DFT results

Formula & Space group & Method & Remark & K/μ & Longitudinal sound velocity [km/s] & Transverse acoustic velocity [km/s] & Average sound velocity [km/s] & θD [K] & κ_min [W m⁻¹ K⁻¹] & measured \\
\hline
HfZr2TaN4 & P2/m & r2SCAN meta-GGA & metallic, and in good metals electrons carry most of the heat & 1.80 & 6.82 & 3.86 & 4.29 & 565 & 1.6 & - \\
VO(OH)2 & C2/c & r2SCAN+U+rVV10 & - & 1.64 & 6.60 & 3.82 & 4.24 & 623 & 1.9 & - \\
MgRu2O8 & P1 & r2SCAN+rVV10 & - & 2.32 & 2.70 & 1.41 & 1.58 & 186 & 0.48 & - \\
Bi3Te4O10Cl5 & C2/m & r2SCAN+rVV10 & - & 2.30 & 3.61 & 1.89 & 2.11 & 238 & 0.59 & - \\
BaZnO2 & R-3m & r2SCAN meta-GGA & - & 4.37 & 4.01 & 1.68 & 1.90 & 201 & 0.52 & - \\
V3AlB4 & Pmmm & r2SCAN meta-GGA & metallic, and in good metals electrons carry most of the heat & 1.22 & 9.86 & 6.18 & 6.80 & 966 & 2.8 & - \\
ordered Sr2CuW0.5Mo0.5O6 & P4/m & r2SCAN meta-GGA & - & 2.35 & 5.89 & 3.07 & 3.43 & 442 & 1.3 & - \\
CaRhP & P2_13 & r2SCAN meta-GGA & metallic, and in good metals electrons carry most of the heat & 4.73 & 5.13 & 2.08 & 2.36 & 261 & 0.71 & - \\
Ag3Sc3HfTe8 & R-3m & r2SCAN+rVV10 & - & 2.73 & 3.38 & 1.68 & 1.88 & 185 & 0.41 & - \\
Co2Rh3Pt4 & C2/m & r2SCAN meta-GGA & metallic, and in good metals electrons carry most of the heat & 2.25 & 4.88 & 2.58 & 2.88 & 355 & 0.96 & - \\
BiMnSe2 & R-3m & r2SCAN+rVV10 & metallic, and in good metals electrons carry most of the heat & 4.02 & 3.38 & 1.46 & 1.65 & 169 & 0.41 & - \\
NaTiSe2 & R-3m & r2SCAN meta-GGA & - & 1.53 & 4.65 & 2.75 & 3.04 & 327 & 0.74 & - \\
BaAlGe3 & Fmm2 & r2SCAN meta-GGA & metallic, and in good metals electrons carry most of the heat & 2.18 & 4.15 & 2.22 & 2.48 & 258 & 0.59 & - \\
Mn2Pt2O7 & Fd-3m & r2SCAN+U & metallic, and in good metals electrons carry most of the heat & 2.02 & 5.95 & 3.25 & 3.63 & 490 & 1.4 & - \\
CoAuSe2 & R-3m & r2SCAN meta-GGA & - & 2.64 & 4.02 & 2.02 & 2.26 & 249 & 0.61 & - \\
Ba4In6O13 & Iba2 & r2SCAN meta-GGA & - & 2.26 & 5.24 & 2.76 & 3.09 & 367 & 0.95 & - \\
gamma-InSe & R3m & r2SCAN+rVV10 & - & 1.82 & 2.98 & 1.68 & 1.87 & 180 & 0.37 & InSe (hexagonal): Debye temperature 190 K \\
GdOsB2 & Pnma & r2SCAN meta-GGA & metallic, and in good metals electrons carry most of the heat & 1.61 & 5.62 & 3.28 & 3.64 & 465 & 1.3 & - \\
C7H10N2 & P21/c & r2SCAN+rVV10 & - & 2.28 & 3.88 & 2.04 & 2.28 & 331 & 1.1 & - \\
Zn7GaAl4 & P-3m1 & r2SCAN meta-GGA & metallic, and in good metals electrons carry most of the heat & 3.18 & 4.60 & 2.16 & 2.44 & 293 & 0.81 & - \\
Li3LaSe3 & R-3 & r2SCAN meta-GGA & - & 1.61 & 4.16 & 2.42 & 2.69 & 277 & 0.60 & - \\
MgPt6Zn5 & Immm & r2SCAN meta-GGA & metallic, and in good metals electrons carry most of the heat & 2.62 & 4.37 & 2.20 & 2.47 & 302 & 0.83 & - \\
La2SiAs & Cmcm & r2SCAN+rVV10 & metallic, and in good metals electrons carry most of the heat & 1.78 & 4.62 & 2.62 & 2.91 & 285 & 0.59 & - \\
Ta6CoAl2 & P-62m & r2SCAN meta-GGA & metallic, and in good metals electrons carry most of the heat & 2.02 & 5.03 & 2.75 & 3.06 & 357 & 0.90 & - \\